r2SCAN+rVV10 predicts that Br4HRu in C2/c, #15 has a convex hull distance ΔE_hull of 46 meV atom⁻¹, a cohesive energy of 2.81 eV atom⁻¹ and a density of 4.23 g/cm3.

PBEsol predicts that IrNi3Ti2 in R-3m, #166 has a longitudinal wave velocity of the polycrystalline aggregate of 6.036 km/s, a polycrystalline shear wave velocity of 3.227 km/s and an elastic Debye temperature θ_D of 457.5 K.

r2SCAN predicts that Hf2Pd9Sc in P4/mmm, #123 has an EFG tensor eigenvalue V_zz for Sc of 0.23 ×10²¹ V/m², a η of the EFG at Sc of 0.00, a magnitude of the Sc quadrupole coupling constant of 1.21 MHz and a Sc NQR frequency ν_NQR (highest line) of 0.260 MHz.

r2SCAN predicts that Ag3AuSr in I4mm, #107 has a C11 of 70.0 GPa, a C12 of 53.6 GPa, a C13 of 62.6 GPa, a C33 of 99.8 GPa, a C44 of 19.5 GPa and a C66 of 20.6 GPa.